DFT-r2SCAN run on intermetallic Rh5IrPt4 [P4/mmm, no. 123] finished: modulus of the Rh atomic spin moment with SO coupling = 0.00 μ_B, modulus of the Pt atomic spin moment with SO coupling = 0.00 μ_B, net μ_spin (SOC) = 0.00 μB per formula unit
DFT-r2SCAN run on intermetallic HfCrCo4 [F-43m, no. 216] finished: modulus of the Hf atomic spin moment with SO coupling = 0.24 μ_B, modulus of the Cr atomic spin moment with SO coupling = 3.24 μ_B, modulus of the Co atomic spin moment with SO coupling = 1.81 μ_B, net μ_spin (SOC) = 9.75 μB per formula unit
DFT-r2SCAN run on intermetallic Ba5IrIn [C2/c, no. 15] finished: modulus of the In atomic spin moment with SO coupling = 0.24 μ_B
r2SCAN+U run on pyrochlore Yb2Mn2O7 finished: modulus of the Yb atomic spin moment with SO coupling = 0.85 μ_B, modulus of the Mn atomic spin moment with SO coupling = 2.69 μ_B, net μ_spin (SOC) = 7.84 μB per formula unit
DFT-r2SCAN run on intermetallic Pt3Ag2 [I4/mmm, no. 139] finished: modulus of the Pt atomic spin moment with SO coupling = 0.00 μ_B
DFT-r2SCAN run on intermetallic Cr2NiPt9 [P4/mmm, no. 123] finished: modulus of the Cr atomic spin moment with SO coupling = 3.19 μ_B, modulus of the Ni atomic spin moment with SO coupling = 1.00 μ_B
DFT-r2SCAN run on barium mercury technetium fluoride BaHg2TcF8 [P-1, no. 2] finished: modulus of the Tc atomic spin moment with SO coupling = 1.70 μ_B
r2SCAN+rVV10 run on CsPtO2 [Cmcm] finished: modulus of the Pt atomic spin moment with SO coupling = 0.24 μ_B, modulus of the O atomic spin moment with SO coupling = 0.19 μ_B
DFT-r2SCAN run on intermetallic ScRuPdSn [F-43m, no. 216] finished: modulus of the Ru atomic spin moment with SO coupling = 0.16 μ_B, net μ_spin (SOC) = 0.23 μB per formula unit
r2SCAN+rVV10 run on cesium indium neptunium chloride CsInNpCl6 [P312, no. 149] finished: modulus of the Np atomic spin moment with SO coupling = 2.73 μ_B, net μ_spin (SOC) = 2.87 μB per formula unit
r2SCAN+rVV10 run on cesium thallium neptunium selenide Cs3TlNp2Se6 [C2/m, no. 12] finished: modulus of the Np atomic spin moment with SO coupling = 2.84 μ_B
DFT-r2SCAN run on fergusonite YbNbO4 finished: modulus of the Yb atomic spin moment with SO coupling = 0.87 μ_B, net μ_spin (SOC) = 0.92 μB per formula unit
DFT-r2SCAN run on V6AuSb [Pm-3] finished: modulus of the V atomic spin moment with SO coupling = 1.34 μ_B
DFT-r2SCAN run on FeIrCuZn [I-4m2] finished: modulus of the Fe atomic spin moment with SO coupling = 3.19 μ_B
r2SCAN+rVV10 run on Tl3Bi2MnTe6 [C2/m] finished: modulus of the Mn atomic spin moment with SO coupling = 4.33 μ_B, net μ_spin (SOC) = 4.36 μB per formula unit
r2SCAN+U run on Rb2CeNpO6 [Fm-3m] finished: modulus of the Np atomic spin moment with SO coupling = 0.99 μ_B
DFT-r2SCAN run on iron gold antimonide FeAuSb4 [P2_1/c, no. 14] finished: modulus of the Fe atomic spin moment with SO coupling = 2.03 μ_B
DFT-r2SCAN run on ytterbium selenide YbSe2 [P4/nmm, no. 129] finished: modulus of the Yb atomic spin moment with SO coupling = 0.34 μ_B, net μ_spin (SOC) = 0.41 μB per formula unit
DFT-r2SCAN run on intermetallic Sc3Ni8Au [R3m, no. 160] finished: modulus of the Ni atomic spin moment with SO coupling = 0.20 μ_B, net μ_spin (SOC) = 1.18 μB per formula unit
r2SCAN+rVV10 run on sodium yttrium neptunium selenide Na4Y3NpSe8 [R-3m, no. 166] finished: modulus of the Np atomic spin moment with SO coupling = 3.54 μ_B
r2SCAN+rVV10 run on cesium mercury tantalum bromide Cs2HgTaBr6 [Pmmn, no. 59] finished: modulus of the Ta atomic spin moment with SO coupling = 0.59 μ_B
r2SCAN+U run on barium iron tungsten oxide Ba3Fe2WO9 [P6_3mc, no. 186] finished: modulus of the Fe atomic spin moment with SO coupling = 3.83 μ_B
DFT-r2SCAN run on intermetallic FeRh12Ir3 [P4/mmm, no. 123] finished: modulus of the Fe atomic spin moment with SO coupling = 3.39 μ_B
r2SCAN+U run on barium copper tungsten oxide Ba2CuWO6 [I4/mmm, no. 139] finished: modulus of the Cu atomic spin moment with SO coupling = 0.73 μ_B
r2SCAN+U run on Ni2TeO6 [P4_2/mnm, no. 136] finished: modulus of the Ni atomic spin moment with SO coupling = 1.20 μ_B, net μ_spin (SOC) = 2.00 μB per formula unit
r2SCAN+rVV10 run on RuXeF7 [P2_1/c, no. 14] finished: modulus of the Ru atomic spin moment with SO coupling = 1.55 μ_B
DFT-r2SCAN run on intermetallic Nb2Co3Ir3 [Amm2, no. 38] finished: modulus of the Co atomic spin moment with SO coupling = 1.48 μ_B
r2SCAN+rVV10 run on calcium lanthanum antimonide Ca2La3Sb3 [P6_3/mcm, no. 193] finished: modulus of the La atomic spin moment with SO coupling = 0.17 μ_B, net μ_spin (SOC) = 1.67 μB per formula unit
DFT-r2SCAN run on calcium uranium plutonium nitride Ca3U2PuN6 [C2/m, no. 12] finished: modulus of the U atomic spin moment with SO coupling = 1.14 μ_B, modulus of the Pu atomic spin moment with SO coupling = 4.02 μ_B, net μ_spin (SOC) = 7.59 μB per formula unit
r2SCAN+rVV10 run on rubidium manganese gold sulfide RbMnAuS2 [Cmme, no. 67] finished: modulus of the Mn atomic spin moment with SO coupling = 4.04 μ_B
DFT-r2SCAN run on intermetallic ScCoPt2 [P4/mmm, no. 123] finished: modulus of the Co atomic spin moment with SO coupling = 1.84 μ_B
r2SCAN+rVV10 run on CsCr5Te8 [C2/m] finished: modulus of the Cr atomic spin moment with SO coupling = 3.21 μ_B, modulus of the Te atomic spin moment with SO coupling = 0.17 μ_B, net μ_spin (SOC) = 15.18 μB per formula unit